Simulation summary

- beta-GaSe: LDA cell volume V (Z = 4) 188.7 Å³, volume per atom 23.59 Å³
- orthorhombic Rb₂CuP (Cmcm): HSE cell volume V (Z = 4) 476.4 Å³
- orthorhombic InGa₂P₃ (Imm2): GGA-PBEsol cell volume V (Z = 2) 260.6 Å³, volume per atom 21.71 Å³
- hexagonal Pd₂Ge (P6̄2m): r2SCAN+rVV10 cell volume V 133.7 Å³, number of formula units Z 3
- triclinic Cs₂Sb₂STe₂Se (P1): r²SCAN cell volume V (8 atoms) 347.5 Å³
- Al2SbAsTe6 (Pm): r2SCAN+D3 cell volume V (Z = 2) 638.8 Å³
- La2AsBr2 (P-3m1): r2SCAN+D3(BJ) cell volume V (5 atoms) 161.7 Å³
- tolbachite (CuCl₂) (C2/m): SevenNet-0+D3(BJ) (machine-learned potential) cell volume V 128.9 Å³, number of atoms in the cell 6